Computed values

crystal; symmetry; system; method; result
NbS2ICl; P-1; Zr on Nb's site; r²SCAN+rVV10, against HSE06's band edges; "depth of the defect's deepest level from the nearer band edge 0.78 eV; donor transition level below the conduction band minimum 2.02 eV; EA − EV 1.53 eV; classical carrier capture barrier ΔEb 1.37 eV; acceptor-related emission peak energy 1.25 eV"
orthorhombic SiS₂; Ibam, No. 72; Hᵢ; r²SCAN+rVV10, against HSE06's band edges; "depth of the defect's deepest level from the nearer band edge 1.63 eV; donor transition level below the conduction band minimum 1.63 eV; EA − EV 2.21 eV; formation energy of H_i⁺ at the VBM 0.10 eV"